Compound & Space group & System & Method & Remark & Result \\
\hline
In6P3As2Sb & P1, triclinic & tellurium substituting for arsenic, 1-in-6 replacement & r2SCAN+D3(BJ)-ATM+SOC & doubtful: it includes the strain energy of another functional's geometry & ΔE_sub 0.67 eV \\
Ca6Si2Sb & Immm & - & DFT-r2SCAN & - & imaginary part of the interband dielectric function at 3 eV 12; imaginary part of the interband dielectric function at 5 eV 5.2 \\
Lu2ZrO5 & Cmcm, orthorhombic & chlorine substituting for oxygen, at (0, 0.05, 0.62), Wyckoff 8f, defect E_form minimized over allowed chemical potentials & r2SCAN with HSE06 band edges & - & formation energy in the +1 charge state with the Fermi level at the valence band maximum -2.94 eV; formation energy in the 0 charge state with the Fermi level at the valence band maximum 1.62 eV; formation energy in the -1 charge state with the Fermi level at the valence band maximum 6.77 eV \\
Cu2CdSnTe4 & I-42m & electrons & HSE06+SOC & - & (S²σ/τ)_max at T = 300 K 4.6 ×10¹⁰ W/(m K² s); (S²σ/τ)_max at T = 600 K 12 ×10¹⁰ W/(m K² s); (S²σ/τ)_max at T = 900 K 21 ×10¹⁰ W/(m K² s) \\
Pb2MnI6 & P-31m, trigonal & - & r2SCAN+U+rVV10 & - & magnetic moment per atom 0.00 μ_B/atom \\
Ag2F5 & P-1, triclinic & - & DFT-r2SCAN & - & energy above the convex hull 0.0 meV/atom; E_coh 2.70 eV atom⁻¹; volumetric mass density 5.29 g/cm3 \\
Ni3B on O-terminated diamond(001) & - & - & DFT-r2SCAN & - & areal energy density of the interface -0.05 J m-2 \\
lithium thiogallate & I-42d, tetragonal & - & DFT-HSE06 & - & electron effective mass m* 0.35 m₀ \\
Fe3O2(BO3) & Pbam & - & r2SCAN+U & - & electron DOS mass mde 17 m₀; NC (300 K) 1.7e+21 per cm³; energy of the next same-spin conduction band above the lowest conduction band 0.00 eV; effective hole mass 34 m₀; density of states effective mass of holes 18 m₀; 300 K effective density of valence-band states NV 2e+21 per cm³ \\
NdPd2Si & Pnma, orthorhombic & - & DFT-r2SCAN & - & resistivity × MFP, worst axis 58.6 ×10⁻¹⁶ Ω m² \\
Ag(BF4)2 & C2/m, monoclinic & - & r2SCAN+rVV10 & - & mh* (∥ b) 42 m₀ \\
ScInN2 & R3m & -1% biaxial strain in the (0001) plane & DFT-r2SCAN & - & length of lattice vector a 3.471 Å; length of lattice vector c 17.11 Å; volumetric mass density 5.239 g/cm3; mean nearest-neighbor separation 2.112 Å; shortest bond length from In to its first coordination sphere 2.154 Å; longest In–neighbour distance in the first coordination sphere 2.173 Å \\
ScAg2Au2 & I4/m, tetragonal & randomly substituted solid solution & DFT-r2SCAN & - & mean first-shell distance R for Sc–Ag pairs 2.96 Å; mean first-shell distance R for Sc–Au pairs 2.89 Å; ⟨dNN(Ag–Ag)⟩ 2.91 Å; mean first-shell distance R for Ag–Au pairs 2.92 Å; ⟨dNN(Au–Au)⟩ 2.96 Å \\
Sr2CrO3Br & P4/nmm, tetragonal & T/K = 600 & r2SCAN+U+rVV10 & - & median free path ℓ of the phonons that carry heat 15 nm; median vg of heat-carrying phonons 2.7 km s⁻¹; median τph (heat carriers) 5.2 ps \\
Zr3Ir2PdZnIn2 & Amm2, orthorhombic & - & DFT-r2SCAN & - & stiffness matrix element C44 59.4 GPa; stiffness matrix element C55 82.8 GPa; stiffness matrix element C66 77.4 GPa \\
CaBiO2At & I4mm & - & DFT-r2SCAN & - & E_f -1.90 eV atom⁻¹ \\
AuAsO2 & P21/m, monoclinic & - & DFT-r2SCAN & - & E_f -0.63 eV atom⁻¹ \\
CaGaGe & P63/mmc & electrons & HSE06+SOC & - & (S²σ/τ)_max at T = 900 K 28 ×10¹⁰ W/(m K² s) \\
BaLaAgSe2S & Cmcm, orthorhombic & T/K = 600 & r2SCAN+rVV10 & - & median free path ℓ of the phonons that carry heat 11 nm; median vg of heat-carrying phonons 1.8 km s⁻¹; median τph (heat carriers) 6.0 ps \\
Mg9Sn5 & R-3 & - & DFT-r2SCAN & - & K0 47 GPa \\
DyCr6Ge6 & Amm2 & (100) surface, ending in 2 Ge over Ge & DFT-r2SCAN & - & work function 5.00 eV \\
zinc-blende GaN & F-43m & P on N's site & r2SCAN with HSE06 band edges & - & number of unpaired electrons in the +1 charge state 1; number of unpaired electrons in the 0 charge state 0.00 \\
V2Ru3In & P4/mmm, tetragonal & - & DFT-r2SCAN & - & In 5p electron count per atom (filled states) 2.2; In 5p-band center vs. EF (occupied states) -4.15 eV \\
Sr2GaSbO6 & I4/m & Li on Sr's site & r2SCAN with HSE06 band edges & further charges may be stable & zero-phonon line (ZPL) for electron capture at q = 0 2.44 eV; Franck-Condon shift dFC for capture of an electron by a center of charge 0 1.00 eV; average phonon energy for electron capture in charge state 0 55 meV; Huang–Rhys factor (lower bound) for electron capture in the 0 charge state 18.2; classical activation energy for non-radiative electron capture by a centre of charge 0 0.52 eV; peak emission energy Eem for electron capture at charge 0 (if radiative) 1.44 eV \\
strontium yttrium oxide & Cmcm, orthorhombic & magnesium substituting for yttrium & r2SCAN with HSE06 band edges & - & ε(0/-1) − Ev 1.35 eV; Ec − ε(0/-1) 3.35 eV \\
ScInO3 & P2/m & - & DFT-PBEsol & - & electron effective mass m* 0.56 m₀ \\
Cu8Sb & I4/mmm, tetragonal & - & DFT-r2SCAN & - & unscreened intraband plasma energy 7.06 eV; unscreened plasma energy (minimum over polarisation directions) 6.95 eV; lowest-energy plasmon 13.31 eV; quasi-static Q_LSPR (−ε1/ε2) at 633 nm 1.3; αs (opaque sample) 24 %; visible transmittance T_vis at a film thickness of 10 nm 36 % \\
Fe3Ni4Si & I4/mmm & - & PET-OMat-S (machine-learned potential) & - & elastic modulus C44 103.7 GPa; ν (Hill average) 0.324; longitudinal wave velocity of the polycrystalline aggregate 5.882 km s⁻¹; aggregate shear-wave velocity VS 3.004 km s⁻¹; Debye temperature ΘD from the average sound velocity 448.9 K \\
Ba6AsP3 & R3 & - & DFT-r2SCAN & signs depend on the cell's orientation & nonlinear optical coefficient d33 -4.54 pm/V; nonlinear optical coefficient d31 -1.92 pm/V; nonlinear optical coefficient d22 -1.49 pm/V; nonlinear optical coefficient d11 -0.65 pm/V \\
Ba2YSb2 & Ibam, orthorhombic & - & r2SCAN+rVV10 & - & density of states at the Fermi energy 0.40 per eV per atom \\
MgZnS2 & Pna21 & - & DFT-r2SCAN & - & highest LO frequency of the IR-active modes 406 cm⁻¹ \\
DyCuPb & P63/mmc & - & DFT-r2SCAN & metallic, and in good metals electrons carry most of the heat & B/G 1.78; compressional wave velocity 3.55 km s⁻¹; transverse wave speed cT 2.01 km s⁻¹; average speed of sound 2.24 km s⁻¹; TD 236 K; minimum phonon thermal conductivity 0.53 W/(m K) \\